Calculated properties

W2Cr2PN3 (P3m1, trigonal) by PET-OMat-S (machine-learned potential) => elastic Debye temperature 579.4 K